{"compound": "SrC2-I", "system": "-4.5% biaxial strain in the (001) plane, other dimensions held", "method": "HSE06", "mean distance to the nearest neighbour [Å]": 1.757, "shortest distance from C to its first shell of neighbours [Å]": 1.249, "longest distance from C to its first shell of neighbours [Å]": 1.249}
{"compound": "L21 AlTiCo2", "method": "r2SCAN, from the Fermi surface", "mean plasma frequency [eV]": 3.94}
{"compound": "LuSI", "space_group": "No. 59", "method": "r2SCAN+rVV10", "bulk over shear modulus": 1.35, "longitudinal sound speed [km/s]": 2.85, "transverse sound speed [km/s]": 1.74, "mean sound speed [km/s]": 1.92, "Debye temperature [K]": 180, "minimum lattice thermal conductivity [W/(m K)]": 0.35}
{"compound": "In2AgSr3Ba3", "space_group": "No. 189", "method": "r2SCAN", "resistivity times mean free path along worst axis [×10⁻¹⁶ Ω m²]": 67.0, "spin polarisation of current [%]": -11}
{"compound": "Cs3Fe2F9", "space_group": "P63/mmc", "method": "r2SCAN+U", "Curie Weiss temperature [K]": 9.1}
{"compound": "BiBa3As", "space_group": "No. 65", "method": "r2SCAN+rVV10", "formation energy [eV/atom]": -1.18}
{"compound": "MnPbH2Cl8", "space_group": "No. 12", "method": "r2SCAN+U+rVV10", "nearest neighbours (H–Cl) [Å]": 1.36, "nearest neighbours (Mn–Cl) [Å]": 2.27, "nearest neighbours (Pb–Cl) [Å]": 2.86}
{"compound": "HgBaKSbO6", "space_group": "No. 119", "method": "r2SCAN+rVV10", "volume [Å³/atom]": 14.3}